Computed values

Eu2YTaO7 (Cmcm) | r²SCAN | effective mass of electrons: 11.00 m0
GaSc₃Te₆ (No. 36), point defect Sc_Ga, in the growth that favours it most | r²SCAN+rVV10 with HSE06 band edges | formation energy E_f of the defect with charge 0 for a Fermi level at the top of the valence band: 0.96 eV
crystalline MoTiC₂/HfO₂, with 2 O/nm² at the interface | r²SCAN with HSE06 band edges (remark: a learned potential made the glass; doubtful) | p-type Schottky barrier height: 2.874 eV
Ru₂Sm₃Ge₂ (No. 57) | r²SCAN | Bader volume averaged over Sm sites: 19.6 Å3 | Bader volume averaged over Ru sites: 22.6 Å3 | Bader volume averaged over Ge sites: 23.1 Å3
amorphous Ge₂₂S₃₄Si₄₄ | r²SCAN+rVV10 (remark: a learned potential made the glass; this method failed its lab check; its conductivities tend to be low) | Allen-Feldman thermal conductivity at 600 K: 0.358 W/(m·K)
Ga₂Sr₂O₅ (No. 61), at 600 K | r²SCAN | lattice thermal conductivity: 1.5 W/(m·K) | lattice thermal conductivity κ_pure of isotopically pure material: 1.5 W/(m·K) | polycrystalline lattice thermal conductivity (100 nm grain size): 1.3 W/(m·K) | lattice thermal diffusivity αL: 0.54 mm²/s | isochoric volumetric heat capacity: 2.71 MJ/(m³ K) | heat-capacity-weighted relative anharmonic linewidth (% of phonon frequency): 7.0
AuLi₄NI₂ (No. 71) | PBEsol+U | frequency of the lowest Γ-point optical mode (negative values denote imaginary frequencies): -136.0 cm-1
PbRb₄Br₆ (No. 167) | r²SCAN+rVV10 | Bader volume averaged over Rb sites: 29.0 Å3 | Bader volume averaged over Pb sites: 24.3 Å3 | Bader volume averaged over Br sites: 42.9 Å3
TaCuAg₂Te₄ (No. 111), at 1.5 GPa | r²SCAN | frequency of the lowest Γ-point optical mode (negative values denote imaginary frequencies): 37.80 cm-1 | average electronic part of the relative permittivity: 7.567 | isotropically averaged refractive index n(λ → ∞): 2.751
Ir₂Rh₂FeY₂B₄ (No. 69) | r²SCAN | imaginary part of the interband dielectric function at 0.5 eV: 20 | imaginary part of the interband dielectric function at 0.75 eV: 17 | imaginary part of the interband dielectric function at 1 eV: 32 | imaginary part of the interband dielectric function at 1.25 eV: 30 | imaginary part of the interband dielectric function at 1.5 eV: 28 | imaginary part of the interband dielectric function at 2 eV: 25
InTi₂P₃O₁₂ (No. 167) | r²SCAN+U | me* in the ab plane: 10 m0 | electron effective mass along c: 8.3 m0
AgBiSTe (R3m) | HSE | computed VBM–CBM gap: 1.07 eV
CuCsBrCl (No. 63) | r²SCAN+rVV10 | minimum Cu–Cl interatomic distance: 2.35 Å | minimum Cu–Br interatomic distance: 2.45 Å | minimum Cs–Cl interatomic distance: 3.42 Å
Nb₂TaAs (No. 82) | r²SCAN | tantalum electric field gradient (Vzz): -22.8 ×10²¹ V/m² | Ta quadrupolar asymmetry parameter ηQ: 0.08 | Ta NQCC (absolute value): 1745 MHz | maximum tantalum nuclear quadrupole resonance (NQR) frequency: 374 MHz | arsenic electric field gradient (Vzz): 6.39 ×10²¹ V/m² | As quadrupolar asymmetry parameter ηQ: 0.56
Ru₂Sc₃Si (No. 123) | GGA-PBEsol | atomic volume: 16.2 Å³/atom
CuTlRbCl₄ (No. 11) | r²SCAN+U+rVV10 (remark: Some of its fitted couplings may be false, so none of these values can be relied on) | average spin moment per Cu atom including induced moments: 1 μ_B